Computed values

| Formula | Space group | System | Method | Surface EA [eV] |
|---|---|---|---|---|
| Cu2CdSiTe2Se2 | Fmm2, #42 | (1 1 3) facet, terminated by Cu over Se, from the bulk band edges | HSE06 | 4.29 |